Calculated properties

GaNbO4 (gallium niobate) (space group C2/m, No. 12), Nb(i) center | DD-RSH-CAM | (5+/4+) CTL above the VBM 3.02 eV | (5+/4+) CTL below the CBM 3.49 eV | (4+/3+) CTL above the VBM 3.49 eV | (4+/3+) CTL below the CBM 3.01 eV | (3+/2+) CTL above the VBM 4.78 eV | (3+/2+) CTL below the CBM 1.73 eV
α-quartz silica (space group P3221, No. 154), S(O)–Ga(Si) | HSE06 | (2+/+) CTL above the VBM 1.35 eV | (2+/+) CTL below the CBM 6.43 eV | (+/0) CTL above the VBM 2.15 eV | (+/0) CTL below the CBM 5.64 eV | (0/-) CTL above the VBM 2.86 eV | (0/-) CTL below the CBM 4.92 eV
zinc-blende BeSe (space group F-43m), N on Se's site | HSE06 | (0/-) CTL above the VBM 0.20 eV | (0/-) CTL below the CBM 3.29 eV
hafnon (hafnium silicate), H(i) center | r²SCAN | (+/-) CTL above the VBM 3.86 eV
Nb2P4O15 (space group P21), N on O's site, site 2a at 0.48 0.77 0.72 | r2SCAN with HSE06 band edges | (2+/+) CTL above the VBM 1.54 eV | (2+/+) CTL below the CBM 3.80 eV | (+/-) CTL above the VBM 2.66 eV | (+/-) CTL below the CBM 2.68 eV
wurtzite CdSe (space group P63mc), Ni on Cd's site | r2SCAN+rVV10 with HSE06 band edges | (+/0) CTL above the VBM 0.25 eV | (+/0) CTL below the CBM 1.33 eV [experiment: CdSe (P63mc): defect level above the valence band 0.3 eV (for Ni, single donor (0/+)), defect level above the valence band 0.32 eV (for Ni, donor (0/+), substitutional on cation site)]
BaW2TeO9 (space group P21, No. 4), K(Ba) center | r2SCAN with HSE06 band edges | (0/-) CTL above the VBM 0.97 eV | (0/-) CTL below the CBM 3.64 eV
cubic Y2O3 (space group Ia-3), Zn on Y's site, site 24d at 0.28 0 0.25 | r2SCAN with HSE06 band edges | (0/-) CTL above the VBM 1.43 eV | (0/-) CTL below the CBM 4.22 eV
Mg2P2Se6 (space group R-3), interstitial H | r2SCAN+rVV10 with HSE06 band edges | (+/-) CTL above the VBM 1.32 eV | (+/-) CTL below the CBM 1.69 eV
argutite (germanium dioxide), N(O)–F(O) | r²SCAN (remark: F_O–N_O(+4) may not be converged) | (4+/+) CTL above the VBM -0.91 eV
monoclinic Sr2CaWO6, Sr(Ca) center | DD-RSH-CAM | (+/0) CTL above the VBM 1.94 eV | (+/0) CTL below the CBM 4.06 eV
orthorhombic magnesium silicon nitride (space group Pna21, No. 33), Vac(N) center, site 4a at 0.11 0.16 0.42 | DD-RSH-CAM | (0/-) CTL above the VBM 4.94 eV | (0/-) CTL below the CBM 1.51 eV | (-/2-) CTL above the VBM 6.23 eV | (-/2-) CTL below the CBM 0.22 eV